With r²SCAN+rVV10, we obtain for VTe4 (P4/mcc) a net magnetization of 0.0 Bohr magnetons per atom.